HSE06 + spin-orbit coupling run on barium platinum titanium oxide Ba4PtTi2O10 (#64), electron transport finished: Seebeck coefficient at 900 K (doping 1e+18 per cm³) = -733 μV/K, Seebeck coefficient at 900 K (doping 1e+19 per cm³) = -535 μV/K, Seebeck coefficient at 900 K (doping 1e+20 per cm³) = -337 μV/K, Seebeck coefficient at 900 K (doping 1e+21 per cm³) = -142 μV/K
HSE06 + spin-orbit coupling run on SrAl4O7 (Pmn21), electrons finished: Seebeck coefficient at 900 K (doping 1e+18 per cm³) = -528 μV/K, Seebeck coefficient at 900 K (doping 1e+19 per cm³) = -331 μV/K, Seebeck coefficient at 900 K (doping 1e+20 per cm³) = -151 μV/K
HSE06 + spin-orbit coupling run on Cu3 Nb1 S2 Se2 (#35), electron transport finished: Seebeck coefficient at 900 K (doping 1e+18 per cm³) = -740 μV/K, Seebeck coefficient at 900 K (doping 1e+19 per cm³) = -542 μV/K, Seebeck coefficient at 900 K (doping 1e+20 per cm³) = -344 μV/K, Seebeck coefficient at 900 K (doping 1e+21 per cm³) = -154 μV/K
HSE06 + spin-orbit coupling run on CuGe2P3 (Cc), electrons finished: Seebeck coefficient at 900 K (doping 1e+18 per cm³) = -286 μV/K, Seebeck coefficient at 900 K (doping 1e+19 per cm³) = -348 μV/K, Seebeck coefficient at 900 K (doping 1e+20 per cm³) = -190 μV/K, Seebeck coefficient at 900 K (doping 1e+21 per cm³) = -108 μV/K